Task: estimate the HSE06 result for monoclinic AlBO3 [C2/c, #15].
Answer: strongest Raman line above 50 cm⁻¹ in HSE06 615 cm⁻¹, scattering efficiency of the strongest Raman line above 50 cm⁻¹ in HSE06 3.8 10⁻⁹ per cm and steradian, scattering efficiency of all the Raman lines above 50 cm⁻¹, longitudinal ones aside, in HSE06 14.8 10⁻⁹ per cm and steradian, share of the strongest Raman line in the spectrum's area, in HSE06 26 % and highest vibration at Γ, without the longitudinal shift, in HSE06 1109 cm⁻¹